Simulation summary

a-Sr–Hf–Al–O (14.4 at.% Sr, 14 at.% Hf, 11.6 at.% Al and 59.9 at.% O) by r2SCAN+rVV10 (remark: a learned potential made the glass) => density (d) 5.815 g/cc, Young's modulus (Y) 94.389 GPa, average cation coordination 5.664, mean bond length ⟨d⟩ 2.229 Å, formation energy per atom (E_form) -3.444 eV/atom
BeS2 (Pa-3) by r2SCAN+D3(BJ)-ATM (remark: without LO-TO splitting) => highest phonon wavenumber at q = 0 (without LO–TO splitting) 522 1/cm
YZrP2 (R-3m) by r2SCAN meta-GGA => mean Bader atomic volume of yttrium 14.6 Å³, mean Bader atomic volume of zirconium 13.9 Å³, mean Bader atomic volume of phosphorus 26.6 Å³
CsK2TeF (P4/mmm) by r2SCAN+rVV10 => formation enthalpy -1.92 eV/atom
Sn2GeSiO8 (I-4) by r2SCAN meta-GGA => conduction-band effective mass 0.25 mₑ
HgAs2S4 (C2) by r2SCAN meta-GGA => theoretical density 4.36 g/cc, decomposition energy (negative if stable) 31 meV/atom, atomization energy per atom 2.71 eV/atom
alpha-magnesium sulfate, Li_i, in the growth that favours it most by r2SCAN with HSE06 band edges (remark: further charges may be stable) => formation energy (charge +1, Fermi level at VBM) -2.87 eV
NiAs-type SnCu by PET-OMat-S (machine-learned potential) => minimum optical phonon frequency ω_min at the Γ point (imaginary modes negative) 100.4 1/cm
BaAg8Al4 (I4/mmm), (310) face by r2SCAN meta-GGA => surface energy per unit area 0.89 J m-2
CsTlZnBr4 (P2_1/m) by r2SCAN+rVV10 => mean Bader atomic volume of cesium 39.0 Å³, mean Bader atomic volume of thallium 31.2 Å³, mean Bader atomic volume of zinc 13.0 Å³, mean Bader atomic volume of bromine 38.4 Å³
NaICl2 (P63/mmc) by r2SCAN+D3(BJ) => minimum optical phonon frequency ω_min at the Γ point (imaginary modes negative) -25.16 1/cm, one-third of the trace of the high-frequency dielectric tensor 3.177, isotropically averaged refractive index n(λ → ∞) 1.782
FrZn3F9 (P6/mmm) by r2SCAN meta-GGA => 400–700 nm absorption cross section per volume of a sphere in water in the small-particle limit 15 μm²/μm³, 700–1350 nm absorption cross section per volume of a sphere in water in the small-particle limit 45 μm²/μm³